Computed values

We ran DFT-LDA on NaBe4As3 (P4/mmm) and found that its volume per atom is 15.6 A^3/atom.
When silver selenate(0 0 1) surface (Fddd, #70) (9.4 Å film) is calculated with HISS, the valence band maximum below the vacuum level is 8.11 eV.